When Ca2Sc3Sb4 (calcium scandium antimonide) (No. 14) is calculated with r2SCAN+rVV10, the calcium electric field gradient (Vzz) is -1.84 ×10²¹ V/m², the (Vxx − Vyy)/Vzz at the Ca site is 0.82, the modulus of the calcium nuclear quadrupole coupling e²Qq/h is 1.81 MHz and the highest pure quadrupole resonance frequency of calcium is 0.360 MHz.